First-principles data

PBEsol run on monoclinic ZnMgS2 [No. 8] finished: unit cell volume = 333.4 Å³, number of formula units Z = 4
HSE06 run on monoclinic Al4Ge3O12 [No. 12] finished: unit cell volume = 366.3 Å³, number of formula units Z = 2
LDA run on In4AsSb3 [Pmm2] finished: unit cell volume = 257.3 Å³, number of formula units Z = 1, volume per atom = 32.16 Å³
r2SCAN+rVV10 run on Ba5Al2S8 [Cmce] finished: unit cell volume = 3209 Å³, number of formula units Z = 8
PBEsol run on triclinic GaIn5As2P4 [No. 1] finished: unit cell volume = 303.5 Å³, number of atoms in the cell = 12
r2SCAN+U run on monoclinic Sn2Ti3Co3Li4O16 [No. 8] finished: unit cell volume (56 atoms) = 568.4 Å³
r2SCAN+D4 run on monoclinic GaInSb2 [No. 8] finished: unit cell volume = 504.9 Å³, number of formula units Z = 4
r2SCAN+rVV10 run on triclinic Pt2MnAsF3 [No. 2] finished: unit cell volume (Z = 4) = 453.0 Å³
MACE-MPA-0 (machine-learned potential) run on alpha-VIr [Cmmm] finished: unit cell volume (Z = 4) = 109.9 Å³
PBEsol run on monoclinic Mg3Hg3Se4S2 [No. 8] finished: unit cell volume = 631.8 Å³, number of formula units Z = 2
PBEsol run on A15 V3As [No. 223] finished: unit cell volume (Z = 2) = 102.0 Å³
GFN1-xTB (tight binding) run on orthorhombic BAl3As4 [No. 38] finished: unit cell volume (Z = 2) = 311.3 Å³